DFT results

InGaZnO4 (P2/m), Ga on Zn's site next to Hf on In's site, an ordered alloy; HSE; defect magnetic moment μ in the q = +2 state 0 μB
zircon-type hafnium silicate, N–Al complex (N_O–Al_Si); HSE (remark: Al_Si–N_O(+6) has rearranged away from the named sites; Al_Si–N_O(+6) may not be converged); defect magnetic moment μ in the q = +6 state 0 μB
2H-molybdenum disulfide, H–O complex (H_i–O_S); HSE; defect magnetic moment μ in the q = +1 state 0 μB; defect magnetic moment μ in the q = 0 state 1 μB
baddeleyite (zirconia), N–Cl complex (N_O–Cl_O); HSE (remark: Cl_O–N_O(+6) may not be converged); defect magnetic moment μ in the q = +6 state 0 μB
diamond cubic Si (Fd-3m), Au on Si's site next to Ga on Si's site; HSE; defect magnetic moment μ in the q = +1 state 1 μB; defect magnetic moment μ in the q = -1 state 1 μB; defect magnetic moment μ in the q = -2 state 0 μB
wurtzite zinc oxide, S replacing O (S_O); HSE; defect magnetic moment μ in the q = 0 state 0 μB
β-Ga2O3 (C2/m), Ge on Ga's site next to Ti on Ga's site; HSE; defect magnetic moment μ in the q = +2 state 0 μB; defect magnetic moment μ in the q = +1 state 1 μB
α-germanium, S–S complex (S_Ge–S_Ge); HSE; defect magnetic moment μ in the q = +2 state 0 μB